Cs2SrZn2S4 (C2/m) | HSE06 | cell volume (18 atoms): 513.1 Å³
SnSi2O6 (C2) | PBEsol | unit cell volume: 254.7 Å³ | number of atoms in the cell: 18